Task: estimate the r2SCAN+rVV10 result for K2Pb3Cl8 (C2/m, No. 12).
Answer: E_above_hull 71 meV atom⁻¹, energy of cohesion 3.33 eV per atom, ρ_calc 3.68 g/cm^3 and formation enthalpy with spin-orbit coupling -1.592 eV per atom

Q: What does r2SCAN+rVV10 give for C2H3N (MeCN) (P21/c, No. 14)?
A: The E_above_hull is 232 meV atom⁻¹, the energy of cohesion is 4.55 eV per atom and the ρ_calc is 1.19 g/cm^3.

Task: estimate the r²SCAN result for LiPb2IO6 (C2/m, No. 12).
Answer: E_above_hull 0.0 meV atom⁻¹, energy of cohesion 3.64 eV per atom, ρ_calc 8.30 g/cm^3 and formation enthalpy with spin-orbit coupling -1.007 eV per atom

Q: What does r2SCAN+U give for FeCO3 (iron carbonate) (C2/c, No. 15)?
A: The E_above_hull is 0.0 meV atom⁻¹ and the ρ_calc is 3.93 g/cm^3.
Measurements on FeCO3 (siderite, R-3c) find a density of 3.85 g/cm³ (specific gravity).

Task: estimate the r²SCAN result for SrAs2O6 (P63/mcm, No. 193).
Answer: E_above_hull 0.0 meV atom⁻¹, energy of cohesion 4.67 eV per atom and ρ_calc 4.94 g/cm^3

Task: estimate the r2SCAN+rVV10 result for C6H6ClO2PSn (P-1, No. 2).
Answer: E_above_hull 126 meV atom⁻¹, energy of cohesion 4.86 eV per atom, ρ_calc 2.39 g/cm^3 and formation enthalpy with spin-orbit coupling -0.489 eV per atom

Task: estimate the r2SCAN+U result for BaSm2NiO5 (Immm, No. 71) (remark: 4f levels left out).
Answer: E_above_hull 0.0 meV atom⁻¹, ρ_calc 7.40 g/cm^3 and non-4f contribution to the total magnetic moment 0.00 μB per formula unit

Q: What does r²SCAN give for Sr3USc2P6 (C2/m)?
A: The E_above_hull is 55 meV atom⁻¹, the energy of cohesion is 4.65 eV per atom, the ρ_calc is 4.49 g/cm^3 and the formation enthalpy with spin-orbit coupling is -1.401 eV per atom.

Q: What does r2SCAN+rVV10 give for K2InCl3 (Pmmn, No. 59)?
A: The E_above_hull is 48 meV atom⁻¹, the energy of cohesion is 3.24 eV per atom and the ρ_calc is 2.73 g/cm^3.

Task: estimate the r²SCAN result for Ca2Al3Si3O13 (P21/m, No. 11).
Answer: E_above_hull 68 meV atom⁻¹, energy of cohesion 6.26 eV per atom and ρ_calc 3.34 g/cm^3

Task: estimate the r2SCAN+rVV10 result for Li2ZrI6 (R-3, No. 148).
Answer: E_above_hull 0.0 meV atom⁻¹, energy of cohesion 3.21 eV per atom, ρ_calc 4.71 g/cm^3 and formation enthalpy with spin-orbit coupling -1.202 eV per atom

Task: estimate the r²SCAN result for Rb2SmTmO4 (P2/m) (remark: 4f levels left out).
Answer: E_above_hull 11 meV atom⁻¹ and ρ_calc 6.67 g/cm^3

Q: What does r²SCAN give for ScAsTe (Pnma, No. 62)?
A: The E_above_hull is 53 meV atom⁻¹, the energy of cohesion is 4.16 eV per atom, the ρ_calc is 6.09 g/cm^3 and the formation enthalpy with spin-orbit coupling is -1.098 eV per atom.

Q: What does r2SCAN+U give for TlFeSbF6 (P1)?
A: The E_above_hull is 80 meV atom⁻¹, the ρ_calc is 5.36 g/cm^3 and the formation enthalpy with spin-orbit coupling is -2.305 eV per atom.

Q: What does r2SCAN+U give for CeAc2NiO6 (C2/m, No. 12)?
A: The E_above_hull is 92 meV atom⁻¹ and the ρ_calc is 8.41 g/cm^3.

Q: What does r2SCAN+rVV10 give for La2U2Se7 (Imm2, No. 44)?
A: The E_above_hull is 42 meV atom⁻¹, the energy of cohesion is 5.48 eV per atom, the ρ_calc is 7.58 g/cm^3 and the formation enthalpy with spin-orbit coupling is -1.897 eV per atom.

Q: What does r²SCAN give for MgZnPbAs2 (P3m1, No. 156)?
A: The E_above_hull is 7 meV atom⁻¹, the energy of cohesion is 2.73 eV per atom, the ρ_calc is 6.38 g/cm^3 and the formation enthalpy with spin-orbit coupling is -0.344 eV per atom.

Q: What does r2SCAN+rVV10 give for Nd3N2SeBr (Pnma) (remark: 4f levels left out)?
A: The E_above_hull is 98 meV atom⁻¹ and the ρ_calc is 6.04 g/cm^3.

Q: What does r²SCAN give for La20Co8C12Te7 (Fm-3m)?
A: The E_above_hull is 0.0 meV atom⁻¹, the energy of cohesion is 5.56 eV per atom, the ρ_calc is 6.53 g/cm^3 and the formation enthalpy with spin-orbit coupling is -0.799 eV per atom.

Task: estimate the r2SCAN+rVV10 result for Rb3Tb3NpS8 (R-3m) (remark: 4f levels left out).
Answer: E_above_hull 20 meV atom⁻¹, ρ_calc 4.71 g/cm^3, non-4f contribution to the total magnetic moment 0.00 μB per formula unit and formation enthalpy with spin-orbit coupling -2.095 eV per atom

Task: estimate the r2SCAN+U result for TlBa2Cu2CmO7 (Pmm2, No. 25).
Answer: E_above_hull 0.0 meV atom⁻¹, ρ_calc 8.36 g/cm^3, total magnetization 0.00 μB per formula unit and formation enthalpy with spin-orbit coupling -2.063 eV per atom

Task: estimate the r2SCAN+U result for Pu(BF4)3 (P63/m, No. 176).
Answer: E_above_hull 0.0 meV atom⁻¹ and ρ_calc 4.08 g/cm^3

Task: estimate the r2SCAN+rVV10 result for Te4O9 (R-3, No. 148).
Answer: E_above_hull 0.0 meV atom⁻¹, energy of cohesion 3.84 eV per atom, ρ_calc 5.98 g/cm^3 and formation enthalpy with spin-orbit coupling -1.078 eV per atom
In the lab, Te4O9 (R-3) shows a density of 5.9 g/cm³ (single crystal).

Q: What does r2SCAN+U give for Cr(OH)F (P212121, No. 19)?
A: The E_above_hull is 109 meV atom⁻¹ and the ρ_calc is 3.77 g/cm^3.

Q: What does r2SCAN+rVV10 give for Ba2ThS4 (Pbam, No. 55)?
A: The E_above_hull is 14 meV atom⁻¹, the energy of cohesion is 5.72 eV per atom, the ρ_calc is 4.96 g/cm^3 and the formation enthalpy with spin-orbit coupling is -2.420 eV per atom.

Task: estimate the r2SCAN+rVV10 result for K4(Se2)(SeH)2 (C2/m, No. 12).
Answer: E_above_hull 35 meV atom⁻¹, energy of cohesion 2.82 eV per atom and ρ_calc 2.82 g/cm^3

Task: estimate the r²SCAN result for CaCdSiO4 (Pnma, No. 62).
Answer: E_above_hull 0.0 meV atom⁻¹, energy of cohesion 5.46 eV per atom and ρ_calc 4.30 g/cm^3

Q: What does r2SCAN+rVV10 give for LaIBrF (R3m, No. 160)?
A: The E_above_hull is 3 meV atom⁻¹, the energy of cohesion is 4.91 eV per atom, the ρ_calc is 5.23 g/cm^3 and the formation enthalpy with spin-orbit coupling is -2.886 eV per atom.

Task: estimate the r²SCAN result for Li2Cu2TeO6 (C2/m).
Answer: E_above_hull 16 meV atom⁻¹, energy of cohesion 4.08 eV per atom, ρ_calc 5.14 g/cm^3 and formation enthalpy with spin-orbit coupling -1.327 eV per atom

Task: estimate the r2SCAN+rVV10 result for CsRbCdCl4 (I4mm, No. 107).
Answer: E_above_hull 14 meV atom⁻¹, energy of cohesion 3.15 eV per atom and ρ_calc 3.52 g/cm^3

Task: estimate the r2SCAN+rVV10 result for K2NaTaTe4 (I-42m, No. 121).
Answer: E_above_hull 16 meV atom⁻¹, energy of cohesion 3.54 eV per atom, ρ_calc 4.65 g/cm^3 and formation enthalpy with spin-orbit coupling -0.873 eV per atom

Task: estimate the r2SCAN+U result for NaTlUBr6 (P-31c, No. 163).
Answer: E_above_hull 13 meV atom⁻¹ and ρ_calc 4.63 g/cm^3